{"formula": "SrCa2Bi2", "sg": "P-3m1", "xc": "r²SCAN+rVV10", "S_vib at 50 K [J/(mol K)]": 42.5, "S_vib at 100 K [J/(mol K)]": 100.0, "S_vib at 200 K [J/(mol K)]": 176.0, "S_vib at 298 K [J/(mol K)]": 224.0, "S_vib at 600 K [J/(mol K)]": 310.0, "S_vib at 1000 K [J/(mol K)]": 373.0}
{"formula": "HgMgS2", "sg": "P-4m2, tetragonal", "xc": "r2SCAN", "S_vib at 50 K [J/(mol K)]": 27.2, "S_vib at 100 K [J/(mol K)]": 56.0, "S_vib at 200 K [J/(mol K)]": 104.0, "S_vib at 298 K [J/(mol K)]": 138.4, "S_vib at 600 K [J/(mol K)]": 204.8, "S_vib at 1000 K [J/(mol K)]": 254.8}
{"formula": "MgNi2TeO6", "sg": "P21/c", "xc": "r²SCAN+U", "S_vib at 50 K [J/(mol K)]": 8, "S_vib at 100 K [J/(mol K)]": 38, "S_vib at 200 K [J/(mol K)]": 112, "S_vib at 298 K [J/(mol K)]": 178, "S_vib at 600 K [J/(mol K)]": 326, "S_vib at 1000 K [J/(mol K)]": 447}
{"formula": "AuBa2Te2F2", "sg": "P-4m2, tetragonal", "xc": "r²SCAN+rVV10", "S_vib at 50 K [J/(mol K)]": 54.6, "S_vib at 100 K [J/(mol K)]": 128.1, "S_vib at 200 K [J/(mol K)]": 231.0, "S_vib at 298 K [J/(mol K)]": 297.5, "S_vib at 600 K [J/(mol K)]": 417.2, "S_vib at 1000 K [J/(mol K)]": 505.4}
{"formula": "layered double perovskite SnCuLa2O6", "xc": "r2SCAN", "S_vib at 50 K [J/(mol K)]": 17, "S_vib at 100 K [J/(mol K)]": 62, "S_vib at 200 K [J/(mol K)]": 155, "S_vib at 298 K [J/(mol K)]": 231, "S_vib at 600 K [J/(mol K)]": 387, "S_vib at 1000 K [J/(mol K)]": 510}
{"formula": "orthorhombic Ag2SO4", "sg": "Fddd", "xc": "r2SCAN", "S_vib at 50 K [J/(mol K)]": 37.8, "S_vib at 100 K [J/(mol K)]": 85.4, "S_vib at 200 K [J/(mol K)]": 151.2, "S_vib at 298 K [J/(mol K)]": 198.1, "S_vib at 600 K [J/(mol K)]": 297.5, "S_vib at 1000 K [J/(mol K)]": 380.8, "experiment": "standard entropy 200 J/(mol K) (orthorhombic, 298 K)"}
{"formula": "bismuth copper oxyselenide (BiCuOSe)", "sg": "P4/nmm, tetragonal", "xc": "r2SCAN", "S_vib at 50 K [J/(mol K)]": 25.2, "S_vib at 100 K [J/(mol K)]": 62.4, "S_vib at 200 K [J/(mol K)]": 115.6, "S_vib at 298 K [J/(mol K)]": 151.6, "S_vib at 600 K [J/(mol K)]": 218.4, "S_vib at 1000 K [J/(mol K)]": 268.8}
{"formula": "Pt2CoCr", "sg": "P4/mmm, tetragonal", "xc": "r2SCAN", "S_vib at 50 K [J/(mol K)]": 11.6, "S_vib at 100 K [J/(mol K)]": 43.6, "S_vib at 200 K [J/(mol K)]": 97.6, "S_vib at 298 K [J/(mol K)]": 134.4, "S_vib at 600 K [J/(mol K)]": 202.0, "S_vib at 1000 K [J/(mol K)]": 252.4}
{"formula": "nickel selenate (NiSeO4)", "sg": "Cmcm, orthorhombic", "xc": "r²SCAN+U", "S_vib at 50 K [J/(mol K)]": 5.4, "S_vib at 100 K [J/(mol K)]": 24.6, "S_vib at 200 K [J/(mol K)]": 69.6, "S_vib at 298 K [J/(mol K)]": 108.0, "S_vib at 600 K [J/(mol K)]": 194.4, "S_vib at 1000 K [J/(mol K)]": 265.8}
{"formula": "SnAu2BaSeS3", "sg": "P1, triclinic", "xc": "r²SCAN+rVV10", "S_vib at 50 K [J/(mol K)]": 70.4, "S_vib at 100 K [J/(mol K)]": 147.2, "S_vib at 200 K [J/(mol K)]": 255.2, "S_vib at 298 K [J/(mol K)]": 327.2, "S_vib at 600 K [J/(mol K)]": 462.4, "S_vib at 1000 K [J/(mol K)]": 563.2}
{"formula": "MoC4O4F6", "sg": "P-1", "xc": "r²SCAN+U+rVV10", "S_vib at 50 K [J/(mol K)]": 44, "S_vib at 100 K [J/(mol K)]": 104, "S_vib at 200 K [J/(mol K)]": 204, "S_vib at 298 K [J/(mol K)]": 284, "S_vib at 600 K [J/(mol K)]": 471, "S_vib at 1000 K [J/(mol K)]": 638}
{"formula": "Cd4TeSe2S", "sg": "I-42m, tetragonal", "xc": "r²SCAN+rVV10", "S_vib at 50 K [J/(mol K)]": 68.8, "S_vib at 100 K [J/(mol K)]": 150.4, "S_vib at 200 K [J/(mol K)]": 265.6, "S_vib at 298 K [J/(mol K)]": 340.0, "S_vib at 600 K [J/(mol K)]": 476.8, "S_vib at 1000 K [J/(mol K)]": 577.6}
{"formula": "HoSeF", "sg": "Pnma, orthorhombic", "xc": "r2SCAN", "S_vib at 50 K [J/(mol K)]": 12.3, "S_vib at 100 K [J/(mol K)]": 36.6, "S_vib at 200 K [J/(mol K)]": 75.0, "S_vib at 298 K [J/(mol K)]": 101.7, "S_vib at 600 K [J/(mol K)]": 151.5, "S_vib at 1000 K [J/(mol K)]": 189.3}
{"formula": "Pd3Ca2Ge", "sg": "R-3m, rhombohedral", "xc": "r2SCAN", "S_vib at 50 K [J/(mol K)]": 25.2, "S_vib at 100 K [J/(mol K)]": 81.6, "S_vib at 200 K [J/(mol K)]": 168.0, "S_vib at 298 K [J/(mol K)]": 224.4, "S_vib at 600 K [J/(mol K)]": 326.4, "S_vib at 1000 K [J/(mol K)]": 402.6}
{"formula": "ZnGa2SiAs4", "sg": "I-42m", "xc": "r2SCAN", "S_vib at 50 K [J/(mol K)]": 24.8, "S_vib at 100 K [J/(mol K)]": 80.0, "S_vib at 200 K [J/(mol K)]": 176.8, "S_vib at 298 K [J/(mol K)]": 246.4, "S_vib at 600 K [J/(mol K)]": 379.2, "S_vib at 1000 K [J/(mol K)]": 480.0}
{"formula": "RbNbO5AsCl", "sg": "P4/nmm, tetragonal", "xc": "r2SCAN", "S_vib at 50 K [J/(mol K)]": 33.3, "S_vib at 100 K [J/(mol K)]": 86.4, "S_vib at 200 K [J/(mol K)]": 172.8, "S_vib at 298 K [J/(mol K)]": 237.6, "S_vib at 600 K [J/(mol K)]": 371.7, "S_vib at 1000 K [J/(mol K)]": 479.7}
{"formula": "SrNi2P4", "sg": "Fddd", "xc": "r2SCAN", "S_vib at 50 K [J/(mol K)]": 13.3, "S_vib at 100 K [J/(mol K)]": 49.7, "S_vib at 200 K [J/(mol K)]": 123.9, "S_vib at 298 K [J/(mol K)]": 181.3, "S_vib at 600 K [J/(mol K)]": 295.4, "S_vib at 1000 K [J/(mol K)]": 382.2}
{"formula": "AlAgGeSe4", "sg": "I-4, tetragonal", "xc": "r²SCAN+rVV10", "S_vib at 50 K [J/(mol K)]": 43.4, "S_vib at 100 K [J/(mol K)]": 104.3, "S_vib at 200 K [J/(mol K)]": 196.0, "S_vib at 298 K [J/(mol K)]": 258.3, "S_vib at 600 K [J/(mol K)]": 375.9, "S_vib at 1000 K [J/(mol K)]": 464.1}
{"formula": "AlZnON", "sg": "Pmc21, orthorhombic", "xc": "r2SCAN", "S_vib at 50 K [J/(mol K)]": 2.8, "S_vib at 100 K [J/(mol K)]": 14.0, "S_vib at 200 K [J/(mol K)]": 40.0, "S_vib at 298 K [J/(mol K)]": 64.4, "S_vib at 600 K [J/(mol K)]": 120.8, "S_vib at 1000 K [J/(mol K)]": 168.8}
{"formula": "TiMg2Y3S8", "sg": "R-3m, rhombohedral", "xc": "r2SCAN", "S_vib at 50 K [J/(mol K)]": 31, "S_vib at 100 K [J/(mol K)]": 111, "S_vib at 200 K [J/(mol K)]": 274, "S_vib at 298 K [J/(mol K)]": 395, "S_vib at 600 K [J/(mol K)]": 626, "S_vib at 1000 K [J/(mol K)]": 802}
{"formula": "CuRb2Cl3", "sg": "Pnma, orthorhombic", "xc": "r²SCAN+rVV10", "S_vib at 50 K [J/(mol K)]": 43.8, "S_vib at 100 K [J/(mol K)]": 109.8, "S_vib at 200 K [J/(mol K)]": 199.8, "S_vib at 298 K [J/(mol K)]": 256.8, "S_vib at 600 K [J/(mol K)]": 359.4, "S_vib at 1000 K [J/(mol K)]": 435.6}
{"formula": "EuF3", "sg": "Pnma", "xc": "r2SCAN", "S_vib at 50 K [J/(mol K)]": 6.4, "S_vib at 100 K [J/(mol K)]": 26.0, "S_vib at 200 K [J/(mol K)]": 68.0, "S_vib at 298 K [J/(mol K)]": 100.4, "S_vib at 600 K [J/(mol K)]": 165.6, "S_vib at 1000 K [J/(mol K)]": 215.2, "experiment": "standard entropy 108.8 J/(mol K) (orthorhombic, 298 K)"}
{"formula": "Sr2YZrO6", "sg": "P21/c", "xc": "r2SCAN", "S_vib at 50 K [J/(mol K)]": 24, "S_vib at 100 K [J/(mol K)]": 81, "S_vib at 200 K [J/(mol K)]": 186, "S_vib at 298 K [J/(mol K)]": 266, "S_vib at 600 K [J/(mol K)]": 427, "S_vib at 1000 K [J/(mol K)]": 551}
{"formula": "AlInSeS2", "sg": "Cmc21, orthorhombic", "xc": "r²SCAN+rVV10", "S_vib at 50 K [J/(mol K)]": 18.0, "S_vib at 100 K [J/(mol K)]": 51.5, "S_vib at 200 K [J/(mol K)]": 110.0, "S_vib at 298 K [J/(mol K)]": 152.0, "S_vib at 600 K [J/(mol K)]": 234.5, "S_vib at 1000 K [J/(mol K)]": 297.0}
{"formula": "MgAl2Cl8", "sg": "C2/c", "xc": "r²SCAN+rVV10", "S_vib at 50 K [J/(mol K)]": 50, "S_vib at 100 K [J/(mol K)]": 132, "S_vib at 200 K [J/(mol K)]": 261, "S_vib at 298 K [J/(mol K)]": 353, "S_vib at 600 K [J/(mol K)]": 532, "S_vib at 1000 K [J/(mol K)]": 670}
{"formula": "YBi2O4Br", "sg": "P4/mmm", "xc": "r2SCAN", "S_vib at 50 K [J/(mol K)]": 26.4, "S_vib at 100 K [J/(mol K)]": 76.0, "S_vib at 200 K [J/(mol K)]": 159.2, "S_vib at 298 K [J/(mol K)]": 223.2, "S_vib at 600 K [J/(mol K)]": 350.4, "S_vib at 1000 K [J/(mol K)]": 449.6}
{"formula": "Fe2Ge3O8", "sg": "C2/m", "xc": "r²SCAN+U", "S_vib at 50 K [J/(mol K)]": 9, "S_vib at 100 K [J/(mol K)]": 42, "S_vib at 200 K [J/(mol K)]": 127, "S_vib at 298 K [J/(mol K)]": 209, "S_vib at 600 K [J/(mol K)]": 398, "S_vib at 1000 K [J/(mol K)]": 555}
{"formula": "Rb3I2Cl", "sg": "P-3m1", "xc": "r²SCAN+rVV10", "S_vib at 50 K [J/(mol K)]": 81.0, "S_vib at 100 K [J/(mol K)]": 166.2, "S_vib at 200 K [J/(mol K)]": 264.0, "S_vib at 298 K [J/(mol K)]": 322.8, "S_vib at 600 K [J/(mol K)]": 427.2, "S_vib at 1000 K [J/(mol K)]": 503.4}
{"formula": "BaSr2CaTe4", "sg": "P2/m", "xc": "r²SCAN+rVV10", "S_vib at 50 K [J/(mol K)]": 64.0, "S_vib at 100 K [J/(mol K)]": 161.6, "S_vib at 200 K [J/(mol K)]": 287.2, "S_vib at 298 K [J/(mol K)]": 364.0, "S_vib at 600 K [J/(mol K)]": 502.4, "S_vib at 1000 K [J/(mol K)]": 604.0}
{"formula": "Ta3Bi2S6", "sg": "P63/mcm, hexagonal", "xc": "r2SCAN", "S_vib at 50 K [J/(mol K)]": 47, "S_vib at 100 K [J/(mol K)]": 119, "S_vib at 200 K [J/(mol K)]": 243, "S_vib at 298 K [J/(mol K)]": 334, "S_vib at 600 K [J/(mol K)]": 515, "S_vib at 1000 K [J/(mol K)]": 652}
{"formula": "C7H6N4S", "sg": "P-1", "xc": "r²SCAN+rVV10", "S_vib at 50 K [J/(mol K)]": 29, "S_vib at 100 K [J/(mol K)]": 74, "S_vib at 200 K [J/(mol K)]": 153, "S_vib at 298 K [J/(mol K)]": 218, "S_vib at 600 K [J/(mol K)]": 383, "S_vib at 1000 K [J/(mol K)]": 551}
{"formula": "BaPF7", "sg": "P-1, triclinic", "xc": "r2SCAN", "S_vib at 50 K [J/(mol K)]": 30.6, "S_vib at 100 K [J/(mol K)]": 77.4, "S_vib at 200 K [J/(mol K)]": 152.1, "S_vib at 298 K [J/(mol K)]": 213.3, "S_vib at 600 K [J/(mol K)]": 345.6, "S_vib at 1000 K [J/(mol K)]": 453.6}